DFT results

r²SCAN+rVV10 shifted to the HSE06 gap predicts that cubic ordered Mg₀.₇₅Zn₀.₂₅Po (P-43m) has a long-wavelength index of refraction of 2.66, a clamped-ion dielectric permittivity ε(∞) of 7.09, an optical constant n at 589 nm of 2.98, a direct absorption edge (α = 1 μm⁻¹) of 1.50 eV, a computed energy difference ΔE (absorption onset minus band gap) of 0.04 eV and a direct absorption edge (α = 10 μm⁻¹) of 2.62 eV.
r²SCAN+U shifted to the HSE06 gap gives monoclinic SmMoO₄ (C2/c) a long-wavelength index of refraction of 2.26, a clamped-ion dielectric permittivity ε(∞) of 5.09, an optical constant n at 589 nm of 2.36, a birefringence Δn at long wavelengths of 0.126, a double refraction for 589 nm light of 0.145 and a direct absorption edge (α = 1 μm⁻¹) of 2.25 eV.
r²SCAN+rVV10 shifted to the HSE06 gap gives monoclinic TlCuScCl₆ (C2) a long-wavelength index of refraction of 1.92, a clamped-ion dielectric permittivity ε(∞) of 3.68, an optical constant n at 589 nm of 2.07, a birefringence Δn at long wavelengths of 0.157, a double refraction for 589 nm light of 0.313 and a direct absorption edge (α = 1 μm⁻¹) of 2.39 eV.
r²SCAN shifted to the HSE06 gap gives monoclinic zirconium tetrafluoride (P2₁/c) a long-wavelength index of refraction of 1.61, a clamped-ion dielectric permittivity ε(∞) of 2.58, an optical constant n at 589 nm of 1.62, a birefringence Δn at long wavelengths of 0.019, a double refraction for 589 nm light of 0.020 and a ν_d of 74. Experimentally, ZrF4 (monoclinic, C2/c) has a refractive index of 1.59 (at 589 nm).
r²SCAN+rVV10 shifted to the HSE06 gap predicts that hexagonal GdScH₂Cl₄ (P-6m2) has a long-wavelength index of refraction of 2.05, a clamped-ion dielectric permittivity ε(∞) of 4.18, an optical constant n at 589 nm of 2.11, a birefringence Δn at long wavelengths of 0.158, a double refraction for 589 nm light of 0.190 and a ν_d of 23.
r²SCAN shifted to the HSE06 gap gives monoclinic HoMo₂SbO₉ (C2/c) a long-wavelength index of refraction of 2.05, a clamped-ion dielectric permittivity ε(∞) of 4.20, an optical constant n at 589 nm of 2.11, a birefringence Δn at long wavelengths of 0.036, a double refraction for 589 nm light of 0.042 and a ν_d of 24.
r²SCAN shifted to the HSE06 gap gives orthorhombic potassium hydroxide (Cmc2₁) a long-wavelength index of refraction of 1.53, a clamped-ion dielectric permittivity ε(∞) of 2.35, an optical constant n at 589 nm of 1.55, a birefringence Δn at long wavelengths of 0.024, a double refraction for 589 nm light of 0.023 and a ν_d of 56. Measurements on KOH (orthorhombic) find a refractive index of 1.497 (at 589 nm, greatest principal value).
r²SCAN shifted to the HSE06 gap gives monoclinic InTaO₃ (C2/m) a long-wavelength index of refraction of 2.32, a clamped-ion dielectric permittivity ε(∞) of 5.36, an optical constant n at 589 nm of 2.51, a birefringence Δn at long wavelengths of 0.193, a double refraction for 589 nm light of 0.330 and a direct absorption edge (α = 1 μm⁻¹) of 2.63 eV.
r²SCAN shifted to the HSE06 gap predicts that trigonal NaCuGaF₆ (P-31c) has a long-wavelength index of refraction of 1.41, a clamped-ion dielectric permittivity ε(∞) of 1.98, an optical constant n at 589 nm of 1.41, a birefringence Δn at long wavelengths of 0.046, a double refraction for 589 nm light of 0.048 and a ν_d of 92.
r²SCAN+rVV10 shifted to the HSE06 gap gives triclinic C₁₈H₁₂N₂O₂ (P-1) a long-wavelength index of refraction of 2.11, a clamped-ion dielectric permittivity ε(∞) of 4.46, an optical constant n at 589 nm of 2.78, a birefringence Δn at long wavelengths of 1.024, a double refraction for 589 nm light of 2.461 and a direct absorption edge (α = 1 μm⁻¹) of 1.82 eV.
r²SCAN+U+rVV10 shifted to the HSE06 gap predicts that monoclinic RbWBr₆ (C2/c) has a long-wavelength index of refraction of 2.42, a clamped-ion dielectric permittivity ε(∞) of 5.83, an optical constant n at 589 nm of 2.26, a birefringence Δn at long wavelengths of 0.153, a double refraction for 589 nm light of 0.339 and a direct absorption edge (α = 1 μm⁻¹) of 1.27 eV.
r²SCAN+U shifted to the HSE06 gap gives InVMo2O8 (P-3m1) a long-wavelength index of refraction of 2.05, a clamped-ion dielectric permittivity ε(∞) of 4.19, an optical constant n at 589 nm of 2.13, a birefringence Δn at long wavelengths of 0.014, a double refraction for 589 nm light of 0.037 and a ν_d of 16.
r²SCAN shifted to the HSE06 gap gives cubic Ra₂GdPaO₆ (Fm-3m) a long-wavelength index of refraction of 1.94, a clamped-ion dielectric permittivity ε(∞) of 3.78, an optical constant n at 589 nm of 1.97, a ν_d of 48, a direct absorption edge (α = 1 μm⁻¹) of 6.07 eV and a computed energy difference ΔE (absorption onset minus band gap) of 0.72 eV.
r²SCAN+U shifted to the HSE06 gap predicts that monoclinic ZnVF₅ (C2/c) has a long-wavelength index of refraction of 1.53, a clamped-ion dielectric permittivity ε(∞) of 2.34, an optical constant n at 589 nm of 1.54, a birefringence Δn at long wavelengths of 0.073, a double refraction for 589 nm light of 0.078 and a ν_d of 60.
r²SCAN+rVV10 shifted to the HSE06 gap predicts that tetragonal SrAl₂Te₄ (I4/m) has a long-wavelength index of refraction of 2.58, a clamped-ion dielectric permittivity ε(∞) of 6.66, an optical constant n at 589 nm of 2.81, a birefringence Δn at long wavelengths of 0.174, a double refraction for 589 nm light of 0.235 and a direct absorption edge (α = 1 μm⁻¹) of 3.18 eV.
r²SCAN+rVV10 shifted to the HSE06 gap gives rhombohedral ordered Mg₀.₇₅Zn₀.₂₅Br₂ (R-3m) a long-wavelength index of refraction of 1.87, a clamped-ion dielectric permittivity ε(∞) of 3.51, an optical constant n at 589 nm of 1.91, a birefringence Δn at long wavelengths of 0.032, a double refraction for 589 nm light of 0.035 and a ν_d of 36.